Calculated properties

[r2SCAN+rVV10] a-Zr₀.₇₅Ba₀.₂₅O₁.₄₃N₀.₂₁₄ (remark: a learned potential made the glass): electronic dielectric constant = 4.60, static dielectric constant = 22.6